Computed values

[PBEsol] Ra2YPO6 in Fm-3m: cell volume (Z = 4) = 528.9 Å³
[PBEsol] NiAs-type MoN in P63/mmc: cell volume = 39.18 Å³, number of formula units Z = 2